First-principles data

formula & symmetry & theory & remark & result \\
\hline
orthorhombic Tc2LuSiC & Cmcm, no. 63 & r²SCAN & - & net moment per formula unit 0.00 μB \\
cubic FeZrCaSrO6 & F-43m, no. 216 & GGA-PBEsol & another spin order may be lower & total spin moment 2.0 μB/formula unit \\
monoclinic SnCaK2O4 & P2/c, no. 13 & HSE06 & - & total magnetic moment 0.00 μB/formula unit \\
PbGa2Sb2O7 & R32 & r²SCAN & - & total spin moment per formula unit 0.00 μB \\
orthorhombic HfO5C2 & Pnna, no. 52 & r2SCAN+rVV10 & - & total magnetic moment 0.00 μB/formula unit \\
tetragonal Mn2Ge & I4/mmm, no. 139 & r²SCAN & - & total spin moment 2.76 μB/formula unit \\
orthorhombic Au3AgPt2 & Cmcm, no. 63 & r2SCAN+D4 & - & total spin moment per formula unit 0.00 μB \\
rhombohedral La2O2Br & R-3m, no. 166 & r2SCAN+rVV10 & - & total magnetic moment 0.00 μB/formula unit \\
Cs2MgGeSe4 & I-42m & r2SCAN+rVV10 & - & net moment 0.00 μB/formula unit \\
Li8CrO6 & P63cm & r²SCAN & the magnetic order is undecided & net magnetic moment 0.00 μB/formula unit \\
trigonal Al4HfC4 & P-3m1, no. 164 & r²SCAN & - & net moment per formula unit 0.00 μB \\
rhombohedral MnCdSe2 & R-3m, no. 166 & LDA & - & net magnetic moment 0.00 μB/formula unit \\